{"compound": "PbRh₃Sn₂(0001) surface", "space_group": "P-62m, hexagonal", "method": "r²SCAN", "specific surface energy [J m-2]": 1.28}
{"compound": "CoGaNiTa", "space_group": "F-43m, cubic", "method": "r²SCAN", "maximum local spin magnetic moment μ_spin within a sphere [Bohr magnetons]": 1.35}
{"compound": "CoFeSi₂", "space_group": "P2₁, monoclinic", "method": "r²SCAN", "bulk elastic modulus [GPa]": 233}
{"compound": "body-centered tetragonal In (110)/cubic CaTe (100)", "method": "r²SCAN+rVV10", "minimum interfacial distance [Å]": 3.09, "interface dipole [eV]": 0.468}
{"compound": "InSe₂Ti", "space_group": "P-6m2, hexagonal", "method": "r²SCAN", "In 5s orbital occupancy per atom": 1.4, "occupied In 5s band center relative to the Fermi level [eV]": -4.51, "In 5p orbital occupancy per atom": 1.5, "Ti 3d orbital occupancy per atom": 2.8, "occupied Ti 3d band center relative to the Fermi level [eV]": -2.40, "Se 4p orbital occupancy per atom": 4.5}
{"compound": "a-HfO₂ covered by LaSn", "method": "r²SCAN", "remark": "a learned potential made the glass; this method failed a lab check: effective work function on HfO₂", "effective work function (EWF) [eV]": 3.335}
{"compound": "AgTeTl", "space_group": "Pnma, orthorhombic", "system": "V_Ag", "method": "HSE", "(−/0) acceptor level above the valence band [eV]": 0.00, "(−/0) acceptor level below the conduction band [eV]": 1.08}
{"compound": "scheelite-type zirconium(IV) silicate", "system": "Si_Zr, defect formation energy minimized over growth conditions", "method": "r²SCAN with HSE06 band edges", "remark": "further charges may be stable", "midgap formation energy [eV]": 4.71}
{"compound": "åkermanite-type Ba₂CoGe₂O₇", "method": "r²SCAN+U", "B/G": 2.44, "longitudinal speed of sound [km/s]": 5.05, "v_t [km/s]": 2.60, "v_m [km/s]": 2.91, "Debye temperature θ_D [K]": 342, "κ_L,min [W/m·K]": 0.89}
{"compound": "GaNb₄Sb₂", "space_group": "I4/mcm, tetragonal", "method": "r²SCAN", "electronic density of states at the Fermi level N(E_F) [per eV per atom]": 0.33}
{"compound": "Br₈H₂KNp", "space_group": "P-1, triclinic", "method": "r²SCAN+rVV10 shifted to the HSE06 gap", "calculated energy difference ΔE (absorption onset minus band gap) [eV]": 0.36, "E_onset (direct absorption, α = 10/μm) [eV]": 2.52, "coefficient of direct absorption for 589 nm light [per μm]": 0.72, "theoretical maximum power conversion efficiency of a 0.5 μm thick solar cell from direct absorption [%]": 16.4}
{"compound": "niobia", "space_group": "C2, monoclinic", "method": "r²SCAN", "valence-band separation E_v1 − E_v2 [eV]": 0.94}
{"compound": "Pt₂Ru", "space_group": "P4/nmm, tetragonal", "method": "r²SCAN+rVV10", "width of the hyperbolic energy window [eV]": 0.00, "chroma C*": 4, "L*": 90, "a* (CIE 1976 L*a*b*)": 0.00, "yellowness (b*)": 4, "minimum ħω_p over polarizations [eV]": 5.23}
{"compound": "Sn substituting for Ge at the NiGe(010)/Ge(001) interface", "system": "0.78×10¹⁴/cm²", "method": "r²SCAN", "remark": "an idealized interface; this method failed its lab check", "impurity energy at the interface relative to the Ge interior [eV]": -0.33, "ΔE_seg (NiGe bulk → interface) [eV]": -0.41}
{"compound": "CsCl-type LiTl (100)/trigonal GeO₂ (10-11)", "method": "r²SCAN+rVV10", "remark": "this method failed a lab check: work of separation", "work of separation (WoS) [J m-2]": 2.44}
{"compound": "AlFeSc", "space_group": "Amm2, orthorhombic", "method": "the RPA on formation and cohesion (on r²SCAN's orbitals)", "RPA cohesive energy [eV per atom]": 4.17, "RPA formation energy [eV per atom]": -0.382}
{"compound": "BGeSe₄", "space_group": "I4₁/a, tetragonal", "method": "r²SCAN+rVV10", "ε_1 at 633 nm": 5.2, "imaginary dielectric function ε_2(633 nm)": 1.4}
{"compound": "calcium dichloride", "space_group": "Fm-3m, cubic", "method": "GGA-PBEsol", "ε_s": 9.8, "measured": "CaCl2 (deformed rutile, Pnnm): static permittivity = 10.5"}
{"compound": "Be₃O₄Zn", "space_group": "I-42m, tetragonal", "method": "r²SCAN", "phonon free energy at 50 K [meV/atom]": 99, "phonon free energy at 100 K [meV/atom]": 98, "phonon free energy at 200 K [meV/atom]": 95, "phonon free energy at 298 K [meV/atom]": 87, "phonon free energy at 600 K [meV/atom]": 33, "phonon free energy at 1000 K [meV/atom]": -90}
{"compound": "Sc2BiSb", "space_group": "P3m1", "system": "P3m1 order with 12% unlike pairs", "method": "GGA-PBEsol", "formation energy [eV per atom]": -0.85}
{"compound": "Ga₃Ir₂Sr", "space_group": "Cmcm, orthorhombic", "method": "r²SCAN", "electric field gradient V_zz at Sr [×10²¹ V/m²]": -4.76, "asymmetry parameter of the electric field gradient at Sr": 0.63, "size of the Sr NMR quadrupolar coupling C_Q [MHz]": 35.1, "highest pure quadrupole resonance frequency of strontium [MHz]": 5.65}
{"compound": "Mg2ScTa3N6", "space_group": "C2/m", "method": "r²SCAN", "electric field gradient V_zz at Mg [×10²¹ V/m²]": -0.07, "asymmetry parameter of the electric field gradient at Mg": 0.39, "size of the Mg NMR quadrupolar coupling C_Q [MHz]": 0.331, "highest pure quadrupole resonance frequency of magnesium [MHz]": 0.097, "electric field gradient V_zz at Sc [×10²¹ V/m²]": 0.73, "asymmetry parameter of the electric field gradient at Sc": 0.57}
{"compound": "B₂Fe₅", "space_group": "Cmmm, orthorhombic", "method": "r²SCAN", "one-dimensional r.m.s. amplitude of vibration of iron atoms at 0 K [Å]": 0.037, "one-dimensional r.m.s. amplitude of vibration of boron atoms at 0 K [Å]": 0.054}
{"compound": "HfLa₂O₆Sr", "space_group": "R-3, rhombohedral", "method": "HSE06+BSE", "remark": "doubtful", "electron–hole binding energy of the lowest direct excitonic state [eV]": 0.724, "energy of the first bright exciton [eV]": 5.183, "index of refraction n at a wavelength of 589 nm accounting for electron-hole attraction": 2.119}
{"compound": "Bi₂CaO₆Ru", "space_group": "C2, monoclinic", "method": "r²SCAN", "electron m* (∥ b) [m_e]": 1.0, "m_n* at 10° to the bc-plane normal [m_e]": 1.1, "electron effective mass along a direction 10° from [001] [m_e]": 2.4}
{"compound": "Ti3Tc2Ag", "space_group": "P4/mmm", "method": "r²SCAN", "formation energy [eV per atom]": -0.40}
{"compound": "LaNi4Cu8", "space_group": "I4/mmm", "method": "r²SCAN", "imaginary part of the interband dielectric function at 3 eV": 13, "imaginary part of the interband dielectric function at 5 eV": 6.2}
{"compound": "zirconium tritelluride", "space_group": "P2₁/m, monoclinic", "method": "HSE06+SOC", "Seebeck coefficient S of the undoped material in its most conductive direction at 300 K [μV K⁻¹]": -27, "Seebeck coefficient S of the undoped material in its most conductive direction at 600 K [μV K⁻¹]": -51, "Seebeck coefficient S of the undoped material in its most conductive direction at 900 K [μV K⁻¹]": -68, "300 K undoped thermopower along the axis of second-highest σ [μV K⁻¹]": 6, "600 K undoped thermopower along the axis of second-highest σ [μV K⁻¹]": 17, "900 K undoped thermopower along the axis of second-highest σ [μV K⁻¹]": 30}
{"compound": "KSTl", "space_group": "P2₁/m, monoclinic", "method": "r²SCAN+rVV10", "calculated band gap [eV]": 1.84}
{"compound": "BiZnO2F", "space_group": "P4mm", "system": "holes", "method": "r²SCAN+SOC", "thermoelectric power at 300 K and a carrier density of 1e+18 cm⁻³ [μV K⁻¹]": 613, "thermoelectric power at 300 K and a carrier density of 1e+19 cm⁻³ [μV K⁻¹]": 415, "thermoelectric power at 300 K and a carrier density of 1e+20 cm⁻³ [μV K⁻¹]": 217, "thermoelectric power at 300 K and a carrier density of 1e+21 cm⁻³ [μV K⁻¹]": 48}
{"compound": "stannite copper manganese tin sulfide", "space_group": "I-42m, tetragonal", "system": "XPS Sn 3d signal, reference: white tin, in space group 141", "method": "r²SCAN", "VBM-referenced binding energy (BE) [eV]": 486.28, "shift in binding energy [eV]": 1.38, "core-level shift excluding final-state screening [eV]": 0.75, "final-state screening contribution to the chemical shift [eV]": 0.63}
{"compound": "C₃TiV₂", "space_group": "C2/m, monoclinic", "method": "r²SCAN", "C11 [GPa]": 589, "C12 [GPa]": 149, "C13 [GPa]": 166, "C22 [GPa]": 591, "C23 [GPa]": 166, "C33 [GPa]": 575}